## barium cuprate [No. 63], (010)-oriented surface, outermost layer O, subsurface Ba, from the bulk band edges
DFT-HSE06 results
CBM depth below vacuum: 0.7 eV